Simulation summary

With DFT (r2SCAN), we obtain for Cs2Sr2IrO6 [C2/m] a mean electron effective mass of 7.20 electron masses.
With rVV10, we obtain for C22H18B2 [P21/c] (pressurized to 4 GPa) a mean electron effective mass of 1.45 electron masses.
With DFT-LDA, we obtain for GaSeS [P1] a mean electron effective mass of 0.22 electron masses.
With SCAN, we obtain for Be3HgS4 [P-43m] (at the lattice parameters of Be3HgSe4) a mean electron effective mass of 0.21 electron masses.
With r²SCAN+rVV10, we obtain for C10H14CuIS2 [C2/m] a mean electron effective mass of 3.50 electron masses.
With r²SCAN+rVV10, we obtain for Cs4TlBr5 [I4] a mean electron effective mass of 0.75 electron masses.
With BEEF-vdW, we obtain for Al4TiGeO10 [Amm2] a mean electron effective mass of 4.65 electron masses.
Calculations on LiNaBi2Te4 [P2/m] with DFT (PBEsol) yield a mean electron effective mass of 0.14 electron masses.
With DFT (r2SCAN), we obtain for BaLaMnH6 [F-43m] a mean electron effective mass of 0.67 electron masses.
With r²SCAN+rVV10, we obtain for C26H42Cl4N4O [P1] a mean electron effective mass of 47.00 electron masses.
Calculations on CsCu(SO4)2 [P-1] with DFT (r2SCAN) yield a mean electron effective mass of 28.00 electron masses.
Calculations on 1T-Sc2CCl2 [P-3m1] with r²SCAN+rVV10 yield a mean electron effective mass of 0.62 electron masses.
With r²SCAN+U, we obtain for YMoO4 [C2/c] a mean electron effective mass of 1.30 electron masses.
Calculations on BiMn(BO3)2 [P-1] with r²SCAN+U yield a mean electron effective mass of 2.10 electron masses.
Calculations on Cs2LaAcO4 [P2/m] with DFT (r2SCAN) yield a mean electron effective mass of 0.57 electron masses.
With r²SCAN+rVV10, we obtain for BaH2I [Fmmm] a mean electron effective mass of 0.63 electron masses.
With DFT (r2SCAN), we obtain for Dy2Tc2O7 [Fd-3m] a mean electron effective mass of 5.00 electron masses.
With DFT (r2SCAN), we obtain for YSnF7 [P21/c] a mean electron effective mass of 0.85 electron masses.
Calculations on C8H18N2Se4 [C2/m] with optB88-vdW yield a mean electron effective mass of 1.47 electron masses.
With N12, we obtain for Sc2O2IBr [C2/m] (remark: doubtful) a mean electron effective mass of 2.39 electron masses.
With DFT (PBEsol), we obtain for Al2CO [I-42d] a mean electron effective mass of 0.37 electron masses.
Calculations on Sr2CoN2 [I4/mmm] with DFT (r2SCAN) yield a mean electron effective mass of 5.80 electron masses.
Calculations on Cu2CdZrS2Se2 [Fmm2] with MS-PBEl yield a mean electron effective mass of 0.75 electron masses.
With r²SCAN+rVV10, we obtain for K2PaU2S6 [C2/m] a mean electron effective mass of 0.74 electron masses.